C3S3Ta4V2 (space group C2/c) / r2SCAN / E_above_hull 147 meV atom⁻¹ / cohesive energy of the solid 6.93 eV atom⁻¹ / DOS at EF 0.37 per eV per atom / γ_band 10.6 mJ/(mol K²) / density ρ 10.16 g/cm^3 / E_form (SOC) -0.847 eV atom⁻¹